Calculated properties

Pb<sub>2</sub>MgReO<sub>6</sub> [Fm-3m] | r2SCAN | N_6s(E<sub>F</sub>) of Pb in states/(eV·Pb atom): 0.008 | N_6p(E<sub>F</sub>) of Pb in states/(eV·Pb atom): 0.17 | N_5d(E<sub>F</sub>) of Re in states/(eV·Re atom): 1.76 | N_2p(E<sub>F</sub>) of O in states/(eV·O atom): 0.17
In<sub>12</sub>Ga<sub>2</sub>Sn<sub>5</sub> [C2/m] | r2SCAN | N_5s(E<sub>F</sub>) of In in states/(eV·In atom): 0.13 | N_5p(E<sub>F</sub>) of In in states/(eV·In atom): 0.32 | N_4s(E<sub>F</sub>) of Ga in states/(eV·Ga atom): 0.096 | N_4p(E<sub>F</sub>) of Ga in states/(eV·Ga atom): 0.27 | N_5s(E<sub>F</sub>) of Sn in states/(eV·Sn atom): 0.083 | N_5p(E<sub>F</sub>) of Sn in states/(eV·Sn atom): 0.42